* La4O5 (R-3m): r2SCAN cell volume per atom 19 Å3/atom